Computed values

When the (010) surface of AgCdGaTe3 (space group Cm, monoclinic) is calculated with r2SCAN meta-GGA, the surface ionization energy is 5.3 eV.